Computed values

r2SCAN predicts that PdPb2 with Ni on 4 of 8 Pd sites and Zn on 3 of 16 Pb sites (remark: it fails the test of stability) has a relative volume of formation of -7.16 %, a heat of formation of -0.0406 eV/atom and an energy relative to the lowest-energy decomposition products of 0.1377 eV/atom.
r2SCAN gives GaHf4S8 (F-43m) a hull distance of 85 meV/atom, a cohesive energy (E_coh) of 5.57 eV per atom, a N(EF) of 0.41 per eV per atom, a band value of the electronic specific heat coefficient of 12.5 mJ/(mol K²), a volumetric mass density of 6.13 g/cc and a DFT+SOC formation energy of -1.577 eV per atom.
r2SCAN gives LiCa3SbO6 (R-3c, #167) an isochoric molar heat capacity at 50 K of 32 J/(mol K), an isochoric molar heat capacity at 100 K of 97 J/(mol K), an isochoric molar heat capacity at 200 K of 179 J/(mol K), an isochoric molar heat capacity at 298 K of 219 J/(mol K), an isochoric molar heat capacity at 600 K of 257 J/(mol K) and an isochoric molar heat capacity at 1000 K of 268 J/(mol K).
r2SCAN predicts that Sr2LaTaN4 (Pmn21) has an isochoric molar heat capacity at 50 K of 41.6 J/(mol K), an isochoric molar heat capacity at 100 K of 86.4 J/(mol K), an isochoric molar heat capacity at 200 K of 136.8 J/(mol K), an isochoric molar heat capacity at 298 K of 162.4 J/(mol K), an isochoric molar heat capacity at 600 K of 188.0 J/(mol K) and an isochoric molar heat capacity at 1000 K of 195.2 J/(mol K).
PBEsol+DMFT gives rammelsbergite (nickel diarsenide) (NiAs2) an electronic specific heat coefficient of 3.426 mJ/(mol K²).
r2SCAN predicts that Nb2NiIr (P4/mmm) has a hull distance of 79 meV/atom, a cohesive energy (E_coh) of 6.54 eV per atom, a N(EF) of 0.76 per eV per atom, a band value of the electronic specific heat coefficient of 7.20 mJ/(mol K²), a volumetric mass density of 12.11 g/cc and a DFT+SOC formation energy of -0.385 eV per atom.
r2SCAN gives La4Y11S22 (C2/m, #12) a hull distance of 0.0 meV/atom, a cohesive energy (E_coh) of 5.87 eV per atom, a N(EF) of 0.07 per eV per atom, a band value of the electronic specific heat coefficient of 6.3 mJ/(mol K²) and a volumetric mass density of 4.13 g/cc.
r2SCAN predicts that FeCu3Al6 (P3m1, #156) has a hull distance of 19 meV/atom, a cohesive energy (E_coh) of 4.02 eV per atom, a N(EF) of 0.25 per eV per atom, a band value of the electronic specific heat coefficient of 5.9 mJ/(mol K²) and a volumetric mass density of 4.72 g/cc.
r2SCAN gives Ca3RuO6 (P2_1/c, #14) a hull distance of 8 meV/atom, a cohesive energy (E_coh) of 5.37 eV per atom, a N(EF) of 0.38 per eV per atom, a band value of the electronic specific heat coefficient of 8.9 mJ/(mol K²) and a volumetric mass density of 4.17 g/cc.
r2SCAN+rVV10 predicts that Ge2S5 (P-1, #2) has a S_vib(50 K) of 25.9 J/(mol K), a S_vib(100 K) of 69.3 J/(mol K), a S_vib(200 K) of 144.9 J/(mol K), a S_vib(298 K) of 202.3 J/(mol K), a S_vib(600 K) of 315.0 J/(mol K) and a S_vib(1000 K) of 402.5 J/(mol K).
r2SCAN predicts that ordered PdIn0.75Al0.25 (P4/mmm, #123) has a hull distance of 23 meV/atom, a cohesive energy (E_coh) of 4.04 eV per atom, a N(EF) of 0.31 per eV per atom, a band value of the electronic specific heat coefficient of 1.44 mJ/(mol K²) and a volumetric mass density of 9.94 g/cc.
r2SCAN predicts that Ca2Pd4ZnGe3 (P-4m2) has a hull distance of 39 meV/atom, a cohesive energy (E_coh) of 4.07 eV per atom, a N(EF) of 0.47 per eV per atom, a band value of the electronic specific heat coefficient of 11.1 mJ/(mol K²) and a volumetric mass density of 7.02 g/cc.
r2SCAN+rVV10 predicts that BaGd2Se4 (Pnma, #62) has a S_vib(50 K) of 42.7 J/(mol K), a S_vib(100 K) of 118.3 J/(mol K), a S_vib(200 K) of 224.0 J/(mol K), a S_vib(298 K) of 290.5 J/(mol K), a S_vib(600 K) of 410.9 J/(mol K) and a S_vib(1000 K) of 499.8 J/(mol K).
r2SCAN gives β-Na2S2 (P63/mmc) a S_vib(50 K) of 11.6 J/(mol K), a S_vib(100 K) of 42.4 J/(mol K), a S_vib(200 K) of 94.8 J/(mol K), a S_vib(298 K) of 130.4 J/(mol K), a S_vib(600 K) of 197.6 J/(mol K) and a S_vib(1000 K) of 248.0 J/(mol K). In the lab, Na2S2 (P-62m) shows a standard entropy of 25 cal/(mol K) (298 K).
r2SCAN predicts that roaldite (tetrairon nitride) (Fe4N) has a S_vib(50 K) of 10.5 J/(mol K), a S_vib(100 K) of 38.5 J/(mol K), a S_vib(200 K) of 90.0 J/(mol K), a S_vib(298 K) of 129.0 J/(mol K), a S_vib(600 K) of 207.5 J/(mol K) and a S_vib(1000 K) of 269.0 J/(mol K). In the lab, it shows a standard entropy of 156.06 J/(mol K).
r2SCAN predicts that Li7TaO6 (R3, #146) has an isochoric molar heat capacity at 50 K of 18 J/(mol K), an isochoric molar heat capacity at 100 K of 69 J/(mol K), an isochoric molar heat capacity at 200 K of 181 J/(mol K), an isochoric molar heat capacity at 298 K of 249 J/(mol K), an isochoric molar heat capacity at 600 K of 318 J/(mol K) and an isochoric molar heat capacity at 1000 K of 337 J/(mol K).